Simulation summary

DFT (r2SCAN) run on Hf3NbC2Si2 (P3m1) finished: volume of the unit cell = 119.9 Å³, number of atoms in the cell = 8
DFT-PBEsol run on RbSn2As3O12 (R-3) finished: unit cell volume (hexagonal axes) = 1599 Å³, number of formula units Z = 6
DFT (LDA) run on CuBiCl4 (C2/m) (remark: doubtful: it relaxed to a cell whose proportions differ from the given one's by over 8%) finished: cell volume V = 266.8 Å³, number of atoms in the cell = 12, volume per atom = 22.23 Å³
PET-MAD-S 1.6 (machine-learned potential) run on orthorhombic PdSn finished: unit cell volume = 156.5 Å³, number of atoms in the cell = 8
DFT-PBEsol run on Ni7Ru (P-6m2) finished: volume of the conventional unit cell = 86.64 Å³, number of atoms in the cell = 8
DFT (r2SCAN) run on TiRuPtCu (Pmmm) finished: volume of the conventional unit cell = 55.20 Å³, number of atoms in the cell = 4
r2SCAN+D3(BJ) run on InTe (indium monotelluride) (P-6m2) finished: unit cell volume (8 atoms) = 284.4 Å³, volume per atom = 35.55 Å³
DFT-PBEsol run on Nb2V3Al (R-3m) finished: unit cell volume (hexagonal axes, Z = 3) = 268.6 Å³
DFT (r2SCAN) run on Hf2TiNi2 (Immm) finished: volume of the unit cell = 164.0 Å³, number of atoms in the cell = 10
rev-vdW-DF2 run on BaCu2Bi4 (Cmmm) finished: unit-cell volume = 394.1 Å³, number of atoms in the cell = 14, volume per atom = 28.15 Å³
MS1 run on Li2MgCl2Br2 (Cmmm) finished: unit cell volume = 305.3 Å³, number of formula units Z = 2
DFT (r2SCAN) run on Ag7CuCr8Zr8S32 (Fmm2) finished: cell volume (Z = 4) = 4561 Å³, volume per atom = 20.36 Å³
BEEF-vdW run on Ta2AgCu5 (P4/mmm) finished: unit-cell volume = 114.4 Å³, number of atoms in the cell = 8, volume per atom = 14.30 Å³
PW91 run on Cd4HgSe5 (R3m) finished: unit cell volume (hexagonal axes) = 899.9 Å³, number of formula units Z = 3
DFT (LDA) run on AlAs (P42/mnm) finished: cell volume (Z = 4) = 188.6 Å³, volume per atom = 23.57 Å³
PET-OMat-S (machine-learned potential) run on Cs2TaI6 (Fm-3m) finished: cell volume = 1681 Å³, number of atoms in the cell = 36